Simulation summary

Compound & Symmetry & Theory & Remark & Result \\
\hline
PdMnLa$_{2}$O$_{6}$ & R$\bar{3}$, no. 148 & r2SCAN+U & - & net moment 0.00 μB/formula unit \\
CoNiCu$_{2}$ & P4/mmm, no. 123 & PBEsol & another spin order may be lower & net magnetic moment 2.21 μB/formula unit \\
RuRhCo4 & C2/m & HSE06 & doubtful: the cells may be in different spin or electronic states, so their differences needn't come from the stated change; another spin order may be lower & net magnetisation per formula unit 10.80 μ_B \\
Ni$_{3}$Co$_{5}$Fe$_{2}$ & P3m1, no. 156 & PBEsol & another spin order may be lower & total spin moment per formula unit 14.3 μB \\